DFT results

With DFT-r2SCAN, we obtain for IrBiSb (space group P21/c) a theoretical band gap of 0.07 eV.

Calculations on InAs3O9 (space group P21/c) with DFT-HSE06 yield a theoretical band gap of 4.70 eV.

With DD-RSH-CAM, we obtain for InSbS3 (space group C2/m) a theoretical band gap of 1.79 eV.

Calculations on Zr2In2C (space group R-3m) with DFT-r2SCAN yield a theoretical band gap of 0.00 eV.

Calculations on Ba24MoTe15O72 (space group P3m1) with DFT-r2SCAN yield a theoretical band gap of 3.37 eV.

With DFT-HSE06, we obtain for the cesium cadmium zinc fluoride Cs2Cd3ZnF12 (space group R-3m) a theoretical band gap of 0.00 eV.

Experimentally, Rb(H2SeO3)(HSeO3) (P212121) has an optical gap of 4.84 eV (single crystal, 293 K, optical absorption edge). Calculations on Rb(H2SeO3)(HSeO3) (space group P212121) with DFT (LDA) yield a theoretical band gap of 4.04 eV.

With HSEsol, we obtain for In3AlN3P (space group P3m1) a theoretical band gap of 0.00 eV.